DFT results

DFT (r2SCAN) predicts that rhombohedral NbBa₃NaO₆ [R3̄c] has a magnetic moment of 0.00 μB/formula unit. DFT (r2SCAN) predicts that orthorhombic Ir₂Fe [Cmmm] has a magnetic moment of 0.00 μB per formula unit. DFT (r2SCAN) gives orthorhombic Ag₂SiTe₂Se [Cmc2₁] a total spin moment per formula unit of 0.00 μB. OFR2 gives cubic Fe₄Co₈Si₃Ge [Pm3̄m] (remark: another spin order may be lower) a magnetic moment per formula unit of 22.87 μB.